Within r2SCAN+rVV10, the Nb2GeTe4 homobilayer is found to have an interlayer normal stiffness of 49.1 GPa/nm, a shear-mode force constant per unit area of 14.9 GPa/nm and a vertical gap between the layers' outermost atomic centres of 3.408 Å.